Compound; Symmetry; Theory; Remark; Result
Fe3Mo4; P6/mmm; DFT-r2SCAN; -; total spin moment 0.00 μB per formula unit
SScSeTe2Y; P-1; DFT-r2SCAN; -; net moment 0.00 μB/formula unit
D019 Fe3Ge; -; DFT-r2SCAN; -; magnetic moment per formula unit 7.6 μB
BN; P42/mnm; vdW-DF-cx; -; net magnetic moment 0.00 μB per formula unit
CrCs2MnO4; I-4; r²SCAN+rVV10; -; magnetic moment per formula unit 3.00 μB
LaNb2O7Rb; P4/mmm; DFT-r2SCAN; -; net moment 0.00 μB/formula unit
F4FeLi; Cmmm; WC; -; magnetic moment 0.00 μB per formula unit
MnSn; P6/mmm; DFT-r2SCAN; -; net magnetic moment 0.00 μB/formula unit
Ta2Mo2Se5Te3; P3m1; optB88-vdW; -; magnetic moment 0.32 μB per formula unit
LaNaO6Ru2; P4/mmm; DFT (LDA); -; total magnetic moment per formula unit 0.00 μB
Ga2Ti3V; P-3m1; DFT-r2SCAN; -; total magnetic moment per formula unit 0.55 μB
C3NbTa2; P63/mmc; DFT-r2SCAN; -; total spin moment 0.00 μB/formula unit
Mg2O5Rh2; Cmcm; DFT-r2SCAN; -; net magnetisation per formula unit 0.00 Bohr magnetons
Fe3Rh3Si2; R3m; DFT-r2SCAN; -; total magnetic moment 10.65 μB/formula unit
KPrSe4Si; P21; DFT-r2SCAN; 4f moments left out; magnetic moment 0.00 μB/formula unit
AgBaO3Y; C2/m; DFT-r2SCAN; -; total magnetic moment 0.00 μB per formula unit